Calculated properties

According to DFT (r2SCAN), Cd2 Mg1 P2 (space group P$\bar{3}$m1, no. 164) has a conduction-band density of states effective mass of 0.81 m_e, a lightest principal electron mass of 0.23 m_e, a heaviest principal electron mass of 0.23 m_e, a CB to CB+1 separation ΔE at the CBM k-point of 1.62 eV, a hole density-of-states effective mass of 1.61 m_e and an effective hole mass m$_h$* along the direction of smallest mass of 0.29 m_e. At the DFT (r2SCAN) level, Cd3 In2 Te6 (space group R3, no. 146) shows a conduction-band density of states effective mass of 0.156 m_e, a lightest principal electron mass of 0.168 m_e, a heaviest principal electron mass of 0.17 m_e, a CB to CB+1 separation ΔE at the CBM k-point of 0.89 eV, a hole density-of-states effective mass of 2.593 m_e and an effective hole mass m$_h$* along the direction of smallest mass of 0.722 m_e. According to DFT (r2SCAN), Hg1 P1 S1 Se2 (space group P$\bar{1}$, no. 2) has a conduction-band density of states effective mass of 0.60 m_e, a lightest principal electron mass of 0.24 m_e, a heaviest principal electron mass of 1.22 m_e, a CB to CB+1 separation ΔE at the CBM k-point of 0.60 eV, a hole density-of-states effective mass of 1.45 m_e and an effective hole mass m$_h$* along the direction of smallest mass of 0.54 m_e. At the DFT (r2SCAN) level, double perovskite Ca$_2$ZnWO$_6$ shows a conduction-band density of states effective mass of 3.82 m_e, a lightest principal electron mass of 1.81 m_e, a heaviest principal electron mass of 5.48 m_e, a CB to CB+1 separation ΔE at the CBM k-point of 0.17 eV, a hole density-of-states effective mass of 2.97 m_e and an effective hole mass m$_h$* along the direction of smallest mass of 1.92 m_e. According to DFT (r2SCAN), Br1 S4 Th1 Y1 (space group Pmm2, no. 25) has a conduction-band density of states effective mass of 2.32 m_e, a lightest principal electron mass of 0.25 m_e, a heaviest principal electron mass of 16.42 m_e, a CB to CB+1 separation ΔE at the CBM k-point of 0.32 eV, a hole density-of-states effective mass of 4.17 m_e and an effective hole mass m$_h$* along the direction of smallest mass of 0.84 m_e. According to DFT (r2SCAN), As1 Ca1 I1 Zn1 (space group P$\bar{3}$m1, no. 164) has a conduction-band density of states effective mass of 0.46 m_e, a lightest principal electron mass of 0.11 m_e, a CB to CB+1 separation ΔE at the CBM k-point of 1.20 eV, a hole density-of-states effective mass of 1.72 m_e, an effective hole mass m$_h$* along the direction of smallest mass of 0.49 m_e and a m$_h$* along the heaviest direction of 36.63 m_e. According to r2SCAN+U, Cd1 Ni1 O2 (space group R$\bar{3}$m, no. 166) has a conduction-band density of states effective mass of 0.22 m_e, a smallest vertical gap to the next band up among states near the conduction band edge of 2.26 eV, a lightest principal electron mass of 0.22 m_e, a heaviest principal electron mass of 0.24 m_e, a CB to CB+1 separation ΔE at the CBM k-point of 2.50 eV and a hole density-of-states effective mass of 4.02 m_e. At the DFT (r2SCAN) level, Mg2SnS4 (space group I-4) shows a conduction-band density of states effective mass of 0.35 m_e, a lightest principal electron mass of 0.34 m_e, a heaviest principal electron mass of 0.43 m_e, a CB to CB+1 separation ΔE at the CBM k-point of 1.17 eV, a hole density-of-states effective mass of 8.22 m_e and an effective hole mass m$_h$* along the direction of smallest mass of 1.30 m_e. According to DFT (r2SCAN), PbSO3 (space group P21/m) has a conduction-band density of states effective mass of 0.97 m_e, a lightest principal electron mass of 0.54 m_e, a heaviest principal electron mass of 1.62 m_e, a CB to CB+1 separation ΔE at the CBM k-point of 0.47 eV, a hole density-of-states effective mass of 2.55 m_e and an effective hole mass m$_h$* along the direction of smallest mass of 1.20 m_e. According to DFT (r2SCAN), Fe1 Ge1 O3 (space group P$\bar{1}$, no. 2) has a conduction-band density of states effective mass of 6.34 m_e, a lightest principal electron mass of 4.06 m_e, a heaviest principal electron mass of 15.4 m_e, a CB to CB+1 separation ΔE at the CBM k-point of 0.39 eV, a hole density-of-states effective mass of 1.93 m_e and an effective hole mass m$_h$* along the direction of smallest mass of 1.69 m_e. According to r2SCAN+U+rVV10, Cr1 O2 Rb1 (space group R$\bar{3}$m, no. 166) has a conduction-band density of states effective mass of 0.96 m_e, a smallest vertical gap to the next band up among states near the conduction band edge of 1.71 eV, a lightest principal electron mass of 0.57 m_e, a heaviest principal electron mass of 0.88 m_e, a CB to CB+1 separation ΔE at the CBM k-point of 1.87 eV and a hole density-of-states effective mass of 7.70 m_e. According to DFT (r2SCAN), Cu1 I1 (space group P6$_3$/mmc, no. 194) has a conduction-band density of states effective mass of 0.30 m_e, a lightest principal electron mass of 0.18 m_e, a heaviest principal electron mass of 0.40 m_e, a CB to CB+1 separation ΔE at the CBM k-point of 1.24 eV, a hole density-of-states effective mass of 3.32 m_e and an effective hole mass m$_h$* along the direction of smallest mass of 1.78 m_e. Experimentally, Cu1 I1 (F-43m) has an electron mass of 0.33 m_e. Experimentally, Cu1 I1 (γ, F-43m) has a hole mass of 1.4 m_e. According to r2SCAN+rVV10, MgGeI4 (space group P2/m) has a conduction-band density of states effective mass of 1.57 m_e, a lightest principal electron mass of 0.27 m_e, a heaviest principal electron mass of 5.95 m_e, a CB to CB+1 separation ΔE at the CBM k-point of 0.52 eV, a hole density-of-states effective mass of 4.02 m_e and an effective hole mass m$_h$* along the direction of smallest mass of 0.68 m_e. At the DFT (r2SCAN) level, Fe1 K1 Se2 (space group I$\bar{4}$m2, no. 119) shows a conduction-band density of states effective mass of 2.819 m_e, a lightest principal electron mass of 1.457 m_e, a heaviest principal electron mass of 13.667 m_e, a CB to CB+1 separation ΔE at the CBM k-point of 0.44 eV, a hole density-of-states effective mass of 2.465 m_e and an effective hole mass m$_h$* along the direction of smallest mass of 0.632 m_e. According to DFT (r2SCAN), As2 Fe1 Rb1 Zn1 (space group I$\bar{4}$m2, no. 119) has a conduction-band density of states effective mass of 1.17 m_e, a lightest principal electron mass of 1.11 m_e, a heaviest principal electron mass of 1.81 m_e, a CB to CB+1 separation ΔE at the CBM k-point of 0.24 eV, a hole density-of-states effective mass of 0.54 m_e and an effective hole mass m$_h$* along the direction of smallest mass of 0.44 m_e. According to DFT (r2SCAN), Ac1 La1 O2 Te1 (space group Cmmm, no. 65) has a conduction-band density of states effective mass of 0.74 m_e, a lightest principal electron mass of 0.48 m_e, a heaviest principal electron mass of 2.52 m_e, a CB to CB+1 separation ΔE at the CBM k-point of 0.22 eV, a hole density-of-states effective mass of 2.94 m_e and an effective hole mass m$_h$* along the direction of smallest mass of 0.53 m_e. According to DFT (r2SCAN), NaTiON (space group Pmmn) has a conduction-band density of states effective mass of 1.30 m_e, a lightest principal electron mass of 0.15 m_e, a CB to CB+1 separation ΔE at the CBM k-point of 2.19 eV, a hole density-of-states effective mass of 1.15 m_e, an effective hole mass m$_h$* along the direction of smallest mass of 0.14 m_e and an energy separation to the next band at the valence band maximum of 1.20 eV. According to r2SCAN+rVV10, RbAgHfTe3 (space group P21/m) has a conduction-band density of states effective mass of 1.19 m_e, a lightest principal electron mass of 0.26 m_e, a heaviest principal electron mass of 21.67 m_e, a CB to CB+1 separation ΔE at the CBM k-point of 0.36 eV, a hole density-of-states effective mass of 0.79 m_e and an effective hole mass m$_h$* along the direction of smallest mass of 0.18 m_e. According to DFT (r2SCAN), Br14 Ca5 Ge5 H2 (space group P3m1, no. 156) has a conduction-band density of states effective mass of 0.29 m_e, a lightest principal electron mass of 0.23 m_e, a CB to CB+1 separation ΔE at the CBM k-point of 0.19 eV, a hole density-of-states effective mass of 0.80 m_e, an effective hole mass m$_h$* along the direction of smallest mass of 0.46 m_e and a smallest vertical gap to the next band up among states near the conduction band edge of 0.19 eV. At the DFT (r2SCAN) level, O4 Sb1 Sc1 (space group P2/c, no. 13) shows a conduction-band density of states effective mass of 0.60 m_e, a lightest principal electron mass of 0.46 m_e, a heaviest principal electron mass of 1.09 m_e, a CB to CB+1 separation ΔE at the CBM k-point of 1.27 eV, a hole density-of-states effective mass of 6.55 m_e and an effective hole mass m$_h$* along the direction of smallest mass of 1.94 m_e.